Simulation summary

Compound, Symmetry, Case, Method, Remark, Result
Ag2ZnO4, I41/a, -, r²SCAN, -, ΔHf -0.45 eV per atom
TiAg₃LiSe₄, "P4̄3m, cubic", -, r2SCAN+rVV10 shifted to the HSE06 gap, -, α_dir(589 nm) 0.00 per μm; ideal PCE at 0.5 μm absorber thickness (direct transitions only) 9.7 %
Sn₃Ge₇Si₂, "Cm, monoclinic", "(010) in-plane biaxial strain of +2%, no out-of-plane cell relaxation", GGA-PBEsol, -, D(E) averaged from about 0.4 eV below to about 0.4 eV above EF 0.167 states/eV per atom; E_strain 8.469 meV atom⁻¹; mean biaxial stress (tension positive) 2.687 GPa
PtFe₄Hf₅, "P4/mmm, tetragonal", -, r²SCAN, -, modulus of rigidity (G) 71.1 GPa; Young's modulus E 186 GPa; Poisson's coefficient ν 0.31; mass density 13.5 g/cm3; bulk modulus B 160 GPa; AU 0.25
V₃LaO₉, "P2₁/m, monoclinic", O interstitial, HSE, further charges may be stable, (2+/0) charge transition level above the VBM 1.19 eV; (2+/0) charge transition level below the CBM 3.01 eV; (0/2-) charge transition level above the VBM 3.17 eV; (0/2-) charge transition level below the CBM 1.03 eV
AgPt₃, "R3̄m, rhombohedral", -, r²SCAN, -, bulk resistivity times mean free path along the axis where the product is largest 19.8 ×10⁻¹⁶ Ω m²
K2VF5·H2O, C2/c, -, r2SCAN+U, has imaginary modes, most negative vibrational frequency of the lattice -38 1/cm; maximum phonon wavenumber 3426 1/cm; maximum ωLO(Γ) 3426 1/cm
KYb3F10, Fm-3m, at 300 K, r²SCAN, -, cubic anharmonic force as a percentage of the harmonic force at classical thermal displacements 18; percent of heat-carrying phonon scattering due to four-phonon processes 12; percentage contribution of tunneling to thermal conductivity 15
ScAgCaF₆, "P4₂nm, tetragonal", -, HSE, -, optical dielectric constant 2.19; n 1.48; optical anisotropy Δn 0.027; reflectivity below the band gap 0.037; αel 9.37 Å³ per formula unit
Co₃Sr₃O₈, "Cm, monoclinic", -, r2SCAN+U shifted to the HSE06 gap, -, "refractive index (589 nm, nearly ⊥ bc plane) 2.78; n(589 nm) at 9° from c 2.96; index of refraction for b-polarized light (589 nm) 3.19"
UBaTeO₆, "P3̄1c, trigonal", -, r²SCAN, -, Vzz at the Ba nucleus -3.10 ×10²¹ V/m²; (Vxx − Vyy)/Vzz at the Ba site 0.00; Ba quadrupolar coupling constant CQ (absolute value) 17.7 MHz; highest Ba NQR frequency 8.83 MHz; Vzz at the U nucleus 38.9 ×10²¹ V/m²; (Vxx − Vyy)/Vzz at the U site 0.00
Y3ScO6, Cmc21, "Zr on Y's site, site 8b at 0.2 0.39 0.05", DD-RSH-CAM, -, (+/0) charge transition level above the VBM 5.76 eV; (+/0) charge transition level below the CBM 1.01 eV; (0/-) charge transition level above the VBM 6.33 eV